Computed values

When Pt2S2ClF3 (#1) is calculated with r2SCAN+rVV10, the unit cell volume (8 atoms) is 145.7 Å³. When MgTi3N4 (#65) is calculated with r²SCAN, the unit cell volume (16 atoms) is 153.6 Å³. When Y2Al3Si2 (#12) is calculated with PBEsol, the unit-cell volume is 261.2 Å³ and the number of formula units Z is 2. We ran PBEsol on BaCaScNbO6 (R3) and found that its unit cell volume (hexagonal axes) is 393.5 Å³ and its number of formula units Z is 3. We ran PBEsol on Mn (#213) and found that its unit-cell volume is 209.8 Å³, its number of atoms in the cell is 20 and its volume per atom is 10.49 Å³. When Na2Li2TiO4 (#12) is calculated with PBEsol, the cell volume V (Z = 2) is 195.6 Å³. When VPtGa (P63/mmc) is calculated with optB88-vdW (remark: not the ground state; doubtful), the conventional cell volume (Z = 2) is 87.78 Å³. When LaMgBi2 (I4/mmm) is calculated with PBEsol, the cell volume (16 atoms) is 465.4 Å³.